DFT results

rhombohedral Cd4Ni2Pt (space group R-3m) | SevenNet-l3i5 (machine-learned potential) | conventional cell volume (hexagonal axes) 408.9 Å³ | number of atoms in the cell 21
Ti4AlN3 (space group P63/mmc) | WC | unit-cell volume (Z = 2) 178.7 Å³
MgZr4Cu (space group P4/mmm) | r²SCAN | unit cell volume 127.8 Å³ | number of formula units Z 1 | volume per atom 21.30 Å³
trigonal RuTiZrN3 (space group P312) | PBEsol | unit cell volume 123.3 Å³ | number of formula units Z 2
orthorhombic KHSO4 (space group P212121) | r²SCAN | conventional cell volume (Z = 4) 412.7 Å³ | volume per atom 14.74 Å³
rhombohedral InLu3S6 (space group R3) | SCAN+rVV10 | cell volume (hexagonal axes) 688.5 Å³ | number of formula units Z 3
Fe3CoPtNi7 (space group Pmm2) | EAM (force field) | volume of the unit cell 135.2 Å³ | number of atoms in the cell 12
triclinic ZnBe8Se9O37 (space group P1) | HSE06 | volume of the conventional unit cell 762.8 Å³ | number of atoms in the cell 55